First-principles data

r2SCAN meta-GGA predicts that V<sub>5</sub>Se<sub>4</sub>S<sub>4</sub> [C2/m] has a gap slope with pressure of -2.7 meV/GPa, a calculated gap slope with log volume of 0.19 eV, a calculated least direct gap slope with log volume of 0.01 eV, a log moment slope with log volume of 0.35 and a hydrostatic bulk modulus of 69.5 GPa.